Compound, Functional, Remark, Result, expt.
Fd-3m La2Hf2O7(110) on P-4m2 Si3Ge(112) [diamond structure (110)], r2SCAN+rVV10 with HSE06 band edges, -, valence band lineup (La2Hf2O7 measured from Si3Ge) -3.48 eV; conduction band lineup (La2Hf2O7 measured from Si3Ge) 1.60 eV, -
Fm-3m MgO(100) on P63/mmc CuAlO2(10-10), r2SCAN+rVV10 with HSE06 band edges, -, valence band lineup (MgO measured from CuAlO2) -0.120 eV; conduction band lineup (MgO measured from CuAlO2) 3.07 eV, -
Ga2Se3(010)/BaO(100), r2SCAN+rVV10 with HSE06 band edges, -, valence band lineup (Ga2Se3 measured from BaO) 0.816 eV; conduction band lineup (Ga2Se3 measured from BaO) -0.355 eV, -
"BP(111)A/SiC(111)B (F-43m), coincidence cell 3", HSE06, not checked against measurements, valence band lineup (BP measured from SiC) 1.96 eV; conduction band lineup (BP measured from SiC) 1.70 eV, -
P-3m1 PtS2(0001) on Fd-3m Si(111), r2SCAN+rVV10 with HSE06 band edges, -, valence band lineup (PtS2 measured from Si) 0.177 eV; conduction band lineup (PtS2 measured from Si) 0.261 eV, -
NaCl(100)/Ba2In2O5(100), r2SCAN+rVV10 with HSE06 band edges, -, valence band lineup (NaCl measured from Ba2In2O5) -1.14 eV; conduction band lineup (NaCl measured from Ba2In2O5) 3.37 eV, -
rhombohedral LaAlO3(11-20)/cubic CdSe(110), r2SCAN+rVV10 with HSE06 band edges, -, valence band lineup (LaAlO3 measured from CdSe) -1.80 eV; conduction band lineup (LaAlO3 measured from CdSe) 2.05 eV, -
Ca4As2O(001)/Ba3P14(010), r2SCAN+rVV10 with HSE06 band edges, -, valence band lineup (Ca4As2O measured from Ba3P14) 0.59 eV; conduction band lineup (Ca4As2O measured from Ba3P14) 0.01 eV, -
As2S3(010)/LaSeF(10-12), r2SCAN+rVV10 with HSE06 band edges, -, valence band lineup (As2S3 measured from LaSeF) -0.637 eV; conduction band lineup (As2S3 measured from LaSeF) -0.380 eV, -
I-42m Zr3GeO8(001) on P41212 SiO2(001), r2SCAN+rVV10 with HSE06 band edges, -, valence band lineup (Zr3GeO8 measured from SiO2) 0.93 eV; conduction band lineup (Zr3GeO8 measured from SiO2) -0.91 eV, -
tetragonal PbTiO3(100)/TbNiSb(100), r2SCAN+rVV10 with HSE06 band edges, 4f levels left out, valence band lineup (PbTiO3 measured from TbNiSb) -2.53 eV; conduction band lineup (PbTiO3 measured from TbNiSb) -0.12 eV, -
I-42d CuGaSe2(110) on I-42d ZnSnP2(110), r2SCAN+rVV10 with dielectric-dependent hybrid r2SCAN band edges, not checked against measurements, valence band lineup (CuGaSe2 measured from ZnSnP2) 0.13 eV; conduction band lineup (CuGaSe2 measured from ZnSnP2) -0.34 eV, -
Tl2BeF4(011)/CuSbS2(001), r2SCAN+rVV10 with HSE06 band edges, -, valence band lineup (Tl2BeF4 measured from CuSbS2) -1.53 eV; conduction band lineup (Tl2BeF4 measured from CuSbS2) 1.90 eV, -
Te3SeO8(001)/AlInP2(100) [zincblende (110)], r2SCAN+rVV10 with HSE06 band edges, -, valence band lineup (Te3SeO8 measured from AlInP2) -1.98 eV; conduction band lineup (Te3SeO8 measured from AlInP2) -0.25 eV, -
GaP(110)/BeTe(110), r2SCAN+rVV10 with HSE06 band edges, -, valence band lineup (GaP measured from BeTe) -0.26 eV, -
LaYO3(110)/Ba3V2O8(0001), r2SCAN+rVV10 with HSE06 band edges, -, valence band lineup (LaYO3 measured from Ba3V2O8) 1.65 eV; conduction band lineup (LaYO3 measured from Ba3V2O8) 2.66 eV, -
InGaO3(11-20)/InN(11-20), r2SCAN+rVV10 with HSE06 band edges, -, valence band lineup (InGaO3 measured from InN) -1.38 eV; conduction band lineup (InGaO3 measured from InN) 1.23 eV, -
Pnnm RuSb2(010) on I-42d AgAlSe2(101), r2SCAN+rVV10 with HSE06 band edges, -, valence band lineup (RuSb2 measured from AgAlSe2) 0.734 eV; conduction band lineup (RuSb2 measured from AgAlSe2) -1.06 eV, -
LaGaO3(100)/CuGaSe2(110), r2SCAN+rVV10 with HSE06 band edges, -, valence band lineup (LaGaO3 measured from CuGaSe2) -3.25 eV; conduction band lineup (LaGaO3 measured from CuGaSe2) 0.894 eV, -
MgO(100)/ZnSe(110), r2SCAN+rVV10 with HSE06 band edges, -, valence band lineup (MgO measured from ZnSe) -0.10 eV; conduction band lineup (MgO measured from ZnSe) 4.25 eV, -
"CdGeAs2(100)/AlAs(100), coincidence cell 2", HSE06, not checked against measurements, valence band lineup (CdGeAs2 measured from AlAs) 0.57 eV; conduction band lineup (CdGeAs2 measured from AlAs) -0.96 eV, -
KAuO2(010)/CaNb2O4(100), r2SCAN+rVV10 with HSE06 band edges, -, valence band lineup (KAuO2 measured from CaNb2O4) -1.54 eV; conduction band lineup (KAuO2 measured from CaNb2O4) -0.73 eV, -
NaMgAs(001)/ZnFe2O4(100), r2SCAN+rVV10 with HSE06 band edges, -, valence band lineup (NaMgAs measured from ZnFe2O4) 1.73 eV; conduction band lineup (NaMgAs measured from ZnFe2O4) 0.598 eV, -
Fd-3m ZnGa2O4(100) on Cmcm Sr3Sn2O7(100), r2SCAN+rVV10 with HSE06 band edges, -, valence band lineup (ZnGa2O4 measured from Sr3Sn2O7) -2.78 eV; conduction band lineup (ZnGa2O4 measured from Sr3Sn2O7) -2.49 eV, -
RbYS2(0001)/GaAs(111)B, r2SCAN+rVV10 with HSE06 band edges, -, valence band lineup (RbYS2 measured from GaAs) -2.28 eV; conduction band lineup (RbYS2 measured from GaAs) -0.363 eV, -
"Fd-3m MgAl2O4(100) on Pnma CaSnO3(010), fit 2", r2SCAN+rVV10 with HSE06 band edges, -, valence band lineup (MgAl2O4 measured from CaSnO3) 0.239 eV; conduction band lineup (MgAl2O4 measured from CaSnO3) 3.30 eV, -
CuRhO2(01-12)/FeAs2(101), r2SCAN+rVV10 with HSE06 band edges, -, valence band lineup (CuRhO2 measured from FeAs2) -0.46 eV; conduction band lineup (CuRhO2 measured from FeAs2) 0.51 eV, -
AlAs(110)/SiSe2(010), r2SCAN+rVV10 with HSE06 band edges, -, valence band lineup (AlAs measured from SiSe2) 0.53 eV; conduction band lineup (AlAs measured from SiSe2) -0.14 eV, -
R-3m RbNdS2(10-14) on F-43m CdS(110), r2SCAN+rVV10 with HSE06 band edges, 4f levels left out, valence band lineup (RbNdS2 measured from CdS) -0.03 eV; conduction band lineup (RbNdS2 measured from CdS) 0.94 eV, -
InAs(110)/Bi2O2Se(103), r2SCAN+rVV10 with HSE06 band edges, -, valence band lineup (InAs measured from Bi2O2Se) 0.718 eV; conduction band lineup (InAs measured from Bi2O2Se) 0.0607 eV, -
"PbTe(111)/CdTe(111)B, coincidence cell 3", HSE06, this method missed its lab check, valence band lineup (PbTe measured from CdTe) 0.15 eV; conduction band lineup (PbTe measured from CdTe) -0.77 eV, "the interface of PbTe with CdTe: valence band offset = 0.135 eV (in size, (111) face, PbTe on CdTe(111)B, photoemission), conduction band offset = 1.145 eV (in size, (111) face, PbTe on CdTe(111)B, photoemission)"
AgScO2(01-12)/ScAlN2(010) [wurtzite (10-10)], r2SCAN+rVV10 with HSE06 band edges, -, valence band lineup (AgScO2 measured from ScAlN2) -0.788 eV; conduction band lineup (AgScO2 measured from ScAlN2) -1.48 eV, -